{"formula": "Si6C5Ge", "sg": "Pm", "case": "neutral vacant C site (site 4 of 5), 24-atom cell, chemical potentials of the pure elements", "xc": "PBEsol", "formation energy [eV]": 2.77}
{"formula": "ScYLa2Se6", "sg": "P21/c", "xc": "r²SCAN+rVV10", "energy above hull [meV/atom]": 15, "cohesive energy [eV/atom]": 5.55, "density [g/cm³]": 5.48}